Simulation summary

Q: What does DFT-r2SCAN give for YBiMg2O6 (R3)?
A: The electron effective mass m* is 0.60 m_e.

Q: What does DFT-HSE06 give for Mn2SnCl6 (P-31m)?
A: The max abs(m) in Mn atomic spheres is 4.49 Bohr magnetons.

Task: estimate the r2SCAN+rVV10 result for Bi3As (R3m).
Answer: g(EF) 0.092 per eV per atom

Q: What does DFT-r2SCAN give for HgTl2PbBr4 (C2/m) (-1% biaxial strain in the (100) plane)?
A: The volume is 34.4 Å^3/atom.

Task: estimate the Meep, on r2SCAN with the gap of HSE06 result for MnGaN2 (Pna21).
Answer: wire grid polariser extinction ratio (ER) at 193 nm 37.4 dB and TM transmittance of the wire grid at 193 nm 26 %

Task: estimate the DD-RSH-CAM result for interstitial H in Mg3WO6 (R-3).
Answer: charge-state transition level (+1/0) referenced to the VBM 4.75 eV, charge-state transition level (+1/0) under the CBM 1.58 eV, charge-state transition level (0/-1) referenced to the VBM 5.74 eV and charge-state transition level (0/-1) under the CBM 0.60 eV

Q: What does r2SCAN+rVV10 give for K4CdAsP (R3m)?
A: The mh* (ab plane) is 2.6 m_e and the mh* along c is 11 m_e.

Task: estimate the r2SCAN with HSE06 band edges result for V_{O} in CaHfSiO5 (C2/c) (site 4e at 0 0.09 0.25) (remark: further charges may be stable).
Answer: 300 K emission peak width (FWHM) for capture of a VBM hole by the +1 charge state 0.74 eV